Calculated properties

Formula & Space group & System & Method & Remark & Result \\
\hline
C12H14HgN6S2 & P-1 & - & r2SCAN+rVV10 & - & average Hg Bader charge 0.80 e; average C Bader charge 0.42 e; average N Bader charge -1.32 e; average H Bader charge 0.11 e; average S Bader charge 0.24 e \\
NiIr2 & Immm & dilute Pb solute & r2SCAN meta-GGA & - & E_sol(Pb_Ir) 1.84 eV; E_sol(Pb_Ir) at the solubility limit 1.84 eV; volume change per Pb atom substituting for Ir 7.8 Å3 \\
ordered CdS0.5Te0.5 & R3m & R3m order with 50% unlike pairs & Stillinger-Weber (force field) & - & total energy with respect to the R3m configuration with 25% unlike-atom pairs 0.187 meV/atom \\
Bi3ZrNbO9 & P21 & - & r2SCAN meta-GGA & - & formation enthalpy -2.25 eV per atom \\
Cu2GeS2Se2Zn & Fmm2 & (100) facet, a half layer of Cu2S2 termination above ZnGeSe2, from the bulk band edges & HSE06 hybrid DFT & - & surface electron affinity (EA) 4.79 eV \\
MgN4Ta2 & P-3m1 & - & r2SCAN meta-GGA & - & mass density 8.38 g cm⁻³; energy relative to competing phases 122 meV/atom; atomisation energy per atom 6.43 eV per atom \\
NpRb2S6Sc2 & C2/m & - & r2SCAN+rVV10 & - & electron effective mass for density of states calculations 5.4 m_0; effective density of states in the conduction band at 300 K 3.2e+20 cm⁻³; gap to the next-higher conduction band in the same spin channel 0.01 eV; hole effective mass mh* 7.3 m_0; valence-band density-of-states effective mass 7.6 m_0; effective density of states at the valence band edge at 300 K 5.2e+20 cm⁻³ \\
Na2Si3P3 & C2/m & - & r2SCAN meta-GGA & - & calculated band-gap energy 1.45 eV \\
AsSbSr & Pm & - & r2SCAN+rVV10 & - & R(450 nm) 44 %; R(550 nm) 39 %; R(633 nm) 43 %; R(650 nm) 43 % \\
interface between Er5Si3 and InAlAs2 (110) & - & - & r2SCAN meta-GGA & - & interface energy per unit area -0.61 J m⁻² \\
AuCu2Mg & I-4m2 & - & DFT-LDA & doubtful: it includes the strain energy of another functional's geometry & formation enthalpy -0.23 eV per atom \\
Br6Na2TlV & P1 & - & HSE06 hybrid DFT & - & largest magnitude of the magnetisation integrated over one V-centred atomic sphere 1.85 μ_B \\